Simulation summary

crystal & symmetry & system & theory & remark & result \\
\hline
ScAgSn$_{2}$ intermetallic & P4/mmm, #123 & - & r²SCAN & - & absorption of a small sphere in water (400 to 700 nm) 15 μm²/μm³; absorption of a small sphere in water (700 to 1350 nm) 4.7 μm²/μm³ \\
BiGaAsO$_{6}$ & P$\bar{3}$1c, #163 & - & r²SCAN & - & volume 11.4 Å³ per atom \\
Y$_{3}$Ru$_{2}$ intermetallic & P6$_{3}$/m, #176 & - & r²SCAN & - & states at the Fermi level per eV per atom of its element (Y 4d) 0.50; states at the Fermi level per eV per atom of its element (Ru 4d) 0.47 \\
amorphous La2Si2O7 & - & Cl on O's site, mean over sites & HSE & this method missed its lab check; a learned potential made the glass; only 2 of 6 sites gave a value & vertical level above valence band (charge -1 to 0) 2.54 eV; vertical level below conduction band (charge -1 to 0) 3.38 eV \\